r²SCAN+rVV10 run on K2Nd2PaSe6 (space group C2/m, no. 12) finished: Pa site magnetic moment without 4f moments = 0.96 μB